Within BEEF-vdW, TaNb6Au in #200 is found to have a unit cell volume of 146.5 Å³ and a number of atoms in the cell of 8.
Within r²SCAN, TaMn in #129 is found to have a unit cell volume (4 atoms) of 63.36 Å³ and a volume per atom of 15.84 Å³.
MgHg2O3 in #1 was studied in rev-vdW-DF2, where its unit cell volume equals 172.6 Å³ and its number of formula units Z equals 2.
Ca2La3Bi3 in #193 was studied in r2SCAN+rVV10, where its unit cell volume equals 528.6 Å³ and its number of formula units Z equals 2.
Within GGA-PBE, KO3Br in #160 is found to have a unit cell volume (hexagonal axes, Z = 3) of 278.6 Å³.
BaYPt4 in #166 was studied in r²SCAN, where its volume of the unit cell (hexagonal axes, 36 atoms) equals 720.7 Å³.
Within r²SCAN, cubic In2Ge2O7 is found to have a unit cell volume of 923.1 Å³ and a number of atoms in the cell of 88.
Within GGA-PBEsol, PbCdSSe in #160 is found to have a conventional cell volume (hexagonal axes, 12 atoms) of 286.2 Å³ and a volume per atom of 23.85 Å³.
Within r²SCAN, LiPdPtGa in #119 is found to have a cell volume (Z = 2) of 108.3 Å³.
LiSn3 in #216 was studied in r²SCAN, where its unit-cell volume equals 2330 Å³, its number of atoms in the cell equals 80 and its volume per atom equals 29.13 Å³.
LaPt4In in #216 was studied in r2SCAN+rVV10, where its unit cell volume (24 atoms) equals 450.2 Å³.
LaZnPO in #166 was studied in HSE, where its conventional cell volume (hexagonal axes, 24 atoms) equals 444.0 Å³.